Computed values

crystal, space group, case, method, remark, net spin moment [Bohr magnetons per atom]
TcTl2Br2F4, "C2/m, #12", -, r²SCAN+rVV10, -, 0.00
BaLuCuFeO5, P4mm, +1.5% uniaxial strain along [110], r2SCAN, not the ground state, 0.54
InIrCa2O6, "C2/m, #12", at the lattice parameters of Sr2IrInO6, HSE06, -, 0.20
CaCSbF, P21/c, -, r2SCAN, -, 0.00
OsBi2NaO6, "R3, #146", -, r2SCAN, -, 0.00
ZrV3S6, P6322, -, r2SCAN, -, 0.10
MoNb3PbRbO12, "Cm, #8", -, r2SCAN, -, 0.00
PaMnRa3S6, "R-3c, #167", -, r²SCAN+rVV10, -, 0.00